Calculated properties

Zn₄P₆ON₁₂ (space group I4̄3m, No. 217), oxygen self-interstitial, chemical potentials set by the host's decomposition products by r2SCAN with HSE06 band edges → formation energy with Fermi level at valence band top (charge 0) 3.84 eV, formation energy with Fermi level at valence band top (charge -1) 6.66 eV, formation energy with Fermi level at valence band top (charge -2) 9.78 eV